Calculated properties

Task: estimate the r²SCAN result for BaAu12 in I4/mmm.
Answer: Ba-5d N(E_F) per eV per Ba atom 0.30 and Au-5d N(E_F) per eV per Au atom 0.063

Task: estimate the r²SCAN result for Y4Ga2Te in I-42d.
Answer: Y-4d N(E_F) per eV per Y atom 0.27, Ga-4s N(E_F) per eV per Ga atom 0.002, Ga-4p N(E_F) per eV per Ga atom 0.038, Te-5s N(E_F) per eV per Te atom 0.002 and Te-5p N(E_F) per eV per Te atom 0.014

Q: What does r²SCAN give for SrCaPdAu in F-43m?
A: The Sr-4d N(E_F) per eV per Sr atom is 0.82, the Ca-3d N(E_F) per eV per Ca atom is 0.51, the Pd-4d N(E_F) per eV per Pd atom is 0.093 and the Au-5d N(E_F) per eV per Au atom is 0.036.

Task: estimate the r²SCAN result for Ga2Sc6CO in P4/mmm.
Answer: Sc-3d N(E_F) per eV per Sc atom 0.81, Ga-4s N(E_F) per eV per Ga atom 0.002, Ga-4p N(E_F) per eV per Ga atom 0.036, C-2p N(E_F) per eV per C atom 0.042 and O-2p N(E_F) per eV per O atom 0.024

Q: What does r²SCAN give for SnMg2Sr in P4/nmm?
A: The Sr-4d N(E_F) per eV per Sr atom is 0.25, the Sn-5s N(E_F) per eV per Sn atom is 0.012 and the Sn-5p N(E_F) per eV per Sn atom is 0.15.

Q: What does r²SCAN give for MnPd12Pt3 in P4/mmm?
A: The Mn-3d N(E_F) per eV per Mn atom is 0.14, the Pd-4d N(E_F) per eV per Pd atom is 1.26 and the Pt-5d N(E_F) per eV per Pt atom is 1.62.

Task: estimate the r²SCAN result for Zr2Cr2Ge2C in C2/m.
Answer: Zr-4d N(E_F) per eV per Zr atom 0.83, Cr-3d N(E_F) per eV per Cr atom 0.95, Ge-4s N(E_F) per eV per Ge atom 0.022, Ge-4p N(E_F) per eV per Ge atom 0.17 and C-2p N(E_F) per eV per C atom 0.076

Task: estimate the r²SCAN result for Pd7ScAs2 in I4/mmm.
Answer: Sc-3d N(E_F) per eV per Sc atom 0.19, Pd-4d N(E_F) per eV per Pd atom 0.29, As-4s N(E_F) per eV per As atom 0.048 and As-4p N(E_F) per eV per As atom 0.54

Task: estimate the r²SCAN result for Al3Fe2Sr in Cmcm.
Answer: Sr-4d N(E_F) per eV per Sr atom 0.44, Fe-3d N(E_F) per eV per Fe atom 1.07 and Al-3p N(E_F) per eV per Al atom 0.22

Task: estimate the r²SCAN result for Na3Ce3TiS8 in R-3m.
Answer: Ce-5d N(E_F) per eV per Ce atom 0.034, Ce-4f N(E_F) per eV per Ce atom 2.09, Ti-3d N(E_F) per eV per Ti atom 0.41 and S-3p N(E_F) per eV per S atom 0.011

Task: estimate the r²SCAN result for TiNb4Zn in P4/mmm.
Answer: Ti-3d N(E_F) per eV per Ti atom 1.53, Nb-4d N(E_F) per eV per Nb atom 1.21 and Zn-3d N(E_F) per eV per Zn atom 0.026

Task: estimate the r²SCAN result for VGe2 in P6_222.
Answer: V-3d N(E_F) per eV per V atom 0.98, Ge-4s N(E_F) per eV per Ge atom 0.010 and Ge-4p N(E_F) per eV per Ge atom 0.058

Task: estimate the r²SCAN result for Na2Au2Zn in Immm.
Answer: Au-5d N(E_F) per eV per Au atom 0.047 and Zn-3d N(E_F) per eV per Zn atom 0.005

Q: What does r²SCAN give for Zn4Sc5La in P4/mmm?
A: The La-5d N(E_F) per eV per La atom is 1.26, the La-4f N(E_F) per eV per La atom is 0.16, the Sc-3d N(E_F) per eV per Sc atom is 1.17 and the Zn-3d N(E_F) per eV per Zn atom is 0.020.

Task: estimate the r²SCAN result for Ga2In4Ca in Cmmm.
Answer: Ca-3d N(E_F) per eV per Ca atom 0.33, In-5s N(E_F) per eV per In atom 0.17, In-5p N(E_F) per eV per In atom 0.27, Ga-4s N(E_F) per eV per Ga atom 0.060 and Ga-4p N(E_F) per eV per Ga atom 0.36

Task: estimate the r²SCAN result for FeLu2B6 in Pbam.
Answer: Lu-5d N(E_F) per eV per Lu atom 0.22, Lu-4f N(E_F) per eV per Lu atom 0.005, Fe-3d N(E_F) per eV per Fe atom 0.50 and B-2p N(E_F) per eV per B atom 0.052